Calculated properties

formula	space group	theory	mean linear thermal expansion coefficient at 300 K from r2SCAN [ppm/K]	mean linear CTE (300–1000 K, r2SCAN) [ppm/K]	r2SCAN-calculated mean Grüneisen constant at 300 K	r2SCAN thermal pressure coefficient at 300 K [MPa/K]
YCu4Zn8	#139	r2SCAN, quasi-harmonic to first order	17.8	18.5	2.04	5.74